First-principles data

Nb5Ru [P4/mmm] was studied in DFT (r2SCAN), where its K0 equals 200 GPa.

Ca4PS2Cl [I4/mmm] was studied in DFT (r2SCAN), where its computed lowest direct band-gap energy E_dir equals 1.836 eV.

Si(111) with an YS overlayer was studied in r2SCAN with HSE06 band edges (remark: this method failed its lab check), where its Schottky barrier to the conduction band equals 0.35 eV and its Schottky barrier to the valence band equals 0.77 eV.

PbSiAs2 [I-42d] was studied in hybrid DFT (HSE06), where its lowest Γ-point phonon frequency excluding acoustic modes (imaginary reported as negative) equals 32.12 cm-1.

LaRhWO6 [C2/m] was studied in r2SCAN+U, where its static dielectric constant ε0 equals 18.3.

CuAuF5 [P-1] was studied in DFT (r2SCAN), where its magnetic moment equals 0.00 μB per atom.

K3Ni(CO3)(PO4) [Pmmn] was studied in r2SCAN+U (remark: without LO-TO splitting), where its highest-frequency Γ mode without LO–TO splitting equals 1537 cm-1.

ZnAlBS4 [I-4] was studied in DFT (r2SCAN), where its dE_g/dP equals -22.7 meV/GPa, its computed derivative of the band gap with respect to ln V equals 1.55 eV, its computed V(∂Eg^dir/∂V) equals 1.86 eV and its bulk modulus B equals 68.2 GPa.

Within r2SCAN+U, ZnV3O8 [Iba2] is found to have a rigidity modulus of 45.6 GPa, a Young's modulus (Y) of 122 GPa, a Poisson's ratio of 0.33, a D_calc of 3.89 g cm⁻³, a bulk modulus B of 120 GPa and a universal anisotropy index (5G_V/GR + KV/KR − 6) of 0.07.

Within DFT (r2SCAN), EuB2C2 [I4/mcm] is found to have a NN B–C separation of 1.53 Å and a NN Eu–C separation of 2.79 Å.

Within DFT (r2SCAN), Ni2PtGe [Cmcm] is found to have an Im ε_inter at ħω = 0.5 eV of 63, an Im ε_inter at ħω = 0.75 eV of 48, an Im ε_inter at ħω = 1 eV of 33, an Im ε_inter at ħω = 1.25 eV of 26, an Im ε_inter at ħω = 1.5 eV of 23 and an Im ε_inter at ħω = 2 eV of 18.

Within DFT (r2SCAN), TiFeIrGa [F-43m] is found to have a K0 of 201 GPa.